Calculations on AgPtScMg (space group F4̄3m) with PBEsol yield a lowest q = 0 optical phonon frequency ν_opt (minus sign if imaginary) of 83.41 cm-1, an average linear thermal expansion coefficient at 300 K of 14.12 10⁻⁶/K, a Grüneisen coefficient at a temperature of 300 K of 2.070, a heat capacity Cp at 300 K of 98.36 J/(mol K) and an entropy S at T = 298.15 K of 151.12 J/(mol K).